Simulation summary

Q: What does r2SCAN give for Ru₂ZnSi₂ [P4/mbm, No. 127]?
A: The unit cell volume (Z = 2) is 135.4 Å³ and the volume per atom is 13.54 Å³.